First-principles data

r²SCAN+D3(BJ) predicts that a free-standing 2D crystal of 1T-PtSe₂ (1-layer) has a cleavage energy of 0.43 J/m2.
rev-vdW-DF2 predicts that a sheet of Ge2SSe in P21/m (4 layers) (remark: doubtful) has a cleavage energy of 0.48 J/m2.
DFT-LDA gives a free-standing 2D crystal of monoclinic MoTiS₄ in Pm (2-layer slab) a cleavage energy of 0.43 J/m2.
rev-vdW-DF2 gives a free-standing 2D crystal of tungstenite (WS₂) in P6₃/mmc (2-layer slab) a cleavage energy of 0.38 J/m2.
PBE+D3(BJ) predicts that a free-standing 2D crystal of tetragonal CuSnO₂ in P4mm (2-layer slab) has a cleavage energy of 0.39 J/m2.
MACE-MPA-0+D3(BJ) (machine-learned potential) gives a free-standing 2D crystal of monoclinic CdPbI₄ in P2/m (1-layer) a cleavage energy of 0.20 J/m2.
PBE+D3(BJ) gives a free-standing 2D crystal of rhombohedral Bi₂Se₃ (2-layer slab) a cleavage energy of 0.41 J/m2.
rev-vdW-DF2 gives a free-standing 2D crystal of trigonal CdH₂O₂ in P3̄m1 (3-layer slab) a cleavage energy of 0.48 J/m2.
r²SCAN+D3(BJ) gives a sheet of HfPt3Se4Te4 in P3m1 (2 layers) a cleavage energy of 0.47 J/m2.
PBE+D3(BJ) predicts that a sheet of MgSn2O3 in Cmc21 (1 layer) has a cleavage energy of 0.35 J/m2.
PBE+D3(BJ) predicts that a free-standing 2D crystal of rhombohedral BiSbSeTe₂ in R3m (3-layer slab) has a cleavage energy of 0.45 J/m2.
DFT-LDA gives a free-standing 2D crystal of trigonal GaInSeTe in P3m1 (2-layer slab) a cleavage energy of 0.16 J/m2.
PBE+D3(BJ) predicts that a sheet of Sn2S3Se in Pm (1 layer) has a cleavage energy of 0.32 J/m2.
SevenNet-0+D3(BJ) (machine-learned potential) predicts that a free-standing 2D crystal of monoclinic MoW₂S₅Se in Cm (2-layer slab) has a cleavage energy of 0.53 J/m2.
PBE+D3(BJ) predicts that a free-standing 2D crystal of orthorhombic VOCl in Pmmn (2-layer slab) has a cleavage energy of 0.27 J/m2.
PET-OMat-S+D3(BJ) (machine-learned potential) gives a free-standing 2D crystal of 1T-SnSe₂ (1-layer) a cleavage energy of 0.36 J/m2.
rev-vdW-DF2 gives a free-standing 2D crystal of orthorhombic ordered InCl₀.₅Br₀.₅ in Amm2 (1-layer) a cleavage energy of 0.31 J/m2.
PBE+D3(BJ) predicts that a sheet of In3GaSe3S in Pm (2 layers) has a cleavage energy of 0.31 J/m2.
PBE+D3(BJ) gives a free-standing 2D crystal of monoclinic Bi₂Sb₄Te₉ in C2/m (1-layer) a cleavage energy of 0.45 J/m2.
PBE+D3(BJ) predicts that a sheet of TiSSe in R3m (1 layer) has a cleavage energy of 0.47 J/m2.
PBE+D3(BJ) predicts that a free-standing 2D crystal of rhombohedral SbInSeTe₂ in R3m (2-layer slab) has a cleavage energy of 0.47 J/m2.
DFT-LDA gives a free-standing 2D crystal of rhombohedral GaS in R3̄m (2-layer slab) (remark: doubtful: it includes the strain energy of another functional's geometry) a cleavage energy of 0.16 J/m2.
rev-vdW-DF2 gives a free-standing 2D crystal of monoclinic SnZrS₂Se₂ in P2/m (2-layer slab) a cleavage energy of 0.35 J/m2.
rVV10 gives a sheet of rhombohedral graphite (C) in R-3m (3 layers) a cleavage energy of 0.47 J/m2.
PBE+D3(BJ) predicts that a sheet of Hg3AsSe3SI in P63mc (1 layer) has a cleavage energy of 0.40 J/m2.
PET-OMat-S+D3(BJ) (machine-learned potential) predicts that a free-standing 2D crystal of rhombohedral Bi₂MnTe₄ in R3̄m (1-layer) (remark: not the ground state) has a cleavage energy of 0.41 J/m2.
rev-vdW-DF2 predicts that a free-standing 2D crystal of rhombohedral Sb₂SeTe₂ in R3m (3-layer slab) has a cleavage energy of 0.44 J/m2.
DFT-LDA gives a free-standing 2D crystal of orthorhombic MoSnS₄ in Pmmn (1-layer) a cleavage energy of 0.35 J/m2.
PET-OMAD-S+D3(BJ) (machine-learned potential) gives a free-standing 2D crystal of trigonal PtS₂ in P3̄m1 (1-layer) a cleavage energy of 0.91 J/m2.
PBE+D3(BJ) predicts that a free-standing 2D crystal of alpha-MgCl₂ in R3̄m (1-layer) has a cleavage energy of 0.19 J/m2.
DFT-LDA predicts that a free-standing 2D crystal of rhombohedral GeSb₂STe₃ in R3m (2-layer slab) has a cleavage energy of 0.32 J/m2.
PBE+D3(BJ) predicts that a free-standing 2D crystal of ε-InSe in P6̄m2 (3-layer slab) has a cleavage energy of 0.31 J/m2.